DFT results

compound, space group, case, functional, remark, result
orthorhombic CrRu₂Rh₂, Cmcm, -, "PBEsol+DMFT at 600 K with a fixed double counting, paramagnetic", -, "E_g (DMFT, paramagnetic) 0.0 eV; ratio of the DMFT effective mass to the band mass 1.46; Sommerfeld parameter γ per f.u. in dynamical mean-field theory (DMFT) 17.2 mJ/(mol K²); instantaneous local moment (DFT+DMFT) 2.39 μB; long-time local moment from DMFT 0.92 μB"
triclinic Na₇Al₃O₈, P1̄, valence-band holes, r²SCAN with spin–orbit coupling, "The holes are so heavy that they may hop rather than move in bands, which the calculation assumes", thermoelectric power at 600 K and a carrier density of 1e+18 cm⁻³ 799 μV/K; thermoelectric power at 600 K and a carrier density of 1e+19 cm⁻³ 601 μV/K; thermoelectric power at 600 K and a carrier density of 1e+20 cm⁻³ 402 μV/K; thermoelectric power at 600 K and a carrier density of 1e+21 cm⁻³ 202 μV/K
orthorhombic Na₂Zn₂Si₂O₇, Ama2, for T = 300 K, r2SCAN, -, upper cut-off frequency enclosing 50% of the integrated spectral thermal conductivity κ(ω) for 100 nm grains 62 cm^-1; upper cut-off frequency enclosing 90% of the integrated spectral thermal conductivity κ(ω) for 100 nm grains 147 cm^-1
HfTi4N5, I4/mmm, -, r2SCAN, -, volume 10.0 Å³ per atom